Computed values

With GFN1-xTB (tight binding), we obtain for zinc blende gallium phosphide (F-43m) (biaxial ε_∥ = -2%, (001) plane) a wavenumber of the lowest-lying optical phonon at the Brillouin zone centre (negative if imaginary) of 311.0 cm^-1.
Calculations on Li3 Nb2 O9 Ta1 (Cm) with PBEsol yield a wavenumber of the lowest-lying optical phonon at the Brillouin zone centre (negative if imaginary) of 29.37 cm^-1.
Calculations on HfC (P63mc) with PBE yield a wavenumber of the lowest-lying optical phonon at the Brillouin zone centre (negative if imaginary) of 71.11 cm^-1.
With PBEsol, we obtain for zinc blende beryllium sulfide (+3% strain along the [111] axis, no transverse cell relaxation) a wavenumber of the lowest-lying optical phonon at the Brillouin zone centre (negative if imaginary) of 536.5 cm^-1.
With optB88-vdW, we obtain for Cu2 La1 (P6/mmm) (at a pressure of 10 GPa) a wavenumber of the lowest-lying optical phonon at the Brillouin zone centre (negative if imaginary) of 138.8 cm^-1.
With PBEsol, we obtain for wurtzite ZnS (P63mc) (-0.5% uniaxial strain along [0001]) a wavenumber of the lowest-lying optical phonon at the Brillouin zone centre (negative if imaginary) of 67.76 cm^-1.
With PBEsol, we obtain for TaNbP2 (P-6m2) a wavenumber of the lowest-lying optical phonon at the Brillouin zone centre (negative if imaginary) of 189.2 cm^-1.
When unstrained BaCl2 (α, Pnma) is measured, the refractive index is 1.73 (at 589 nm). Calculations on fluorite-type barium chloride (-0.75% strain applied along the [001] axis) with PBE yield a wavenumber of the lowest-lying optical phonon at the Brillouin zone centre (negative if imaginary) of 116.0 cm^-1, an ε_∞ (isotropic average) of 2.897, a long-wavelength refractive index n_∞ averaged over polarisation directions of 1.702 and a refractive index difference n_e − n_o of -0.003.
With r2SCAN, we obtain for BaHgO2 (R-3m) a wavenumber of the lowest-lying optical phonon at the Brillouin zone centre (negative if imaginary) of 75.61 cm^-1.
With MACE-MPA-0 (machine-learned potential), we obtain for Ta2WCu (P4/mmm) a wavenumber of the lowest-lying optical phonon at the Brillouin zone centre (negative if imaginary) of 87.56 cm^-1.
Calculations on Al1 As1 B2 P2 (I-4m2) with PET-OMAD-S (machine-learned potential) yield a wavenumber of the lowest-lying optical phonon at the Brillouin zone centre (negative if imaginary) of 144.6 cm^-1.
With PBE, we obtain for Ge2 Ir1 W1 (Fm-3m) a wavenumber of the lowest-lying optical phonon at the Brillouin zone centre (negative if imaginary) of 108.1 cm^-1.
With PBEsol, we obtain for rock salt cadmium oxide (biaxial ε_∥ = -1.5%, (111) plane) a wavenumber of the lowest-lying optical phonon at the Brillouin zone centre (negative if imaginary) of 260.2 cm^-1.
With MACE-MPA-0 (machine-learned potential), we obtain for AlB2-type HfB2 (P6/mmm) (+0.8% biaxial strain in the (0001) plane) a wavenumber of the lowest-lying optical phonon at the Brillouin zone centre (negative if imaginary) of 363.5 cm^-1.
Calculations on As2 Ca1 Mg2 (P-3m1) (biaxial ε_∥ = +1.5%, (0001) plane) with PBEsol yield a wavenumber of the lowest-lying optical phonon at the Brillouin zone centre (negative if imaginary) of 108.2 cm^-1, a lattice thermal conductivity at 300 K, averaged over x, y and z of 5.295 W m⁻¹ K⁻¹, a κ_L perpendicular to c at 300 K of 5.576 W m⁻¹ K⁻¹, a c-axis lattice thermal conductivity at 300 K of 4.734 W m⁻¹ K⁻¹ and a directionally averaged lattice thermal conductivity at 300 K without isotope scattering of 5.357 W m⁻¹ K⁻¹.
With PBEsol, we obtain for beta-sodium disulfide (P63/mmc) a wavenumber of the lowest-lying optical phonon at the Brillouin zone centre (negative if imaginary) of 64.46 cm^-1.